Computed values

| crystal | symmetry | theory | remark | result |
|---|---|---|---|---|
| GaKBr6 | P1, #1 | DFT-HSE06 | - | calculated band gap 3.3 eV |
| LaSF (lanthanum fluorosulfide) | P-6m2, #187 | DFT-r2SCAN | without LO-TO splitting | top optical phonon 341 cm⁻¹ |
| NaTl2NpS4 | P2/m | r2SCAN+rVV10 | - | energy of formation -1.1 eV per atom |
| In6Ho11Ge4 | I4/mmm, #139 | DFT-r2SCAN | - | energy of formation -0.8 eV per atom |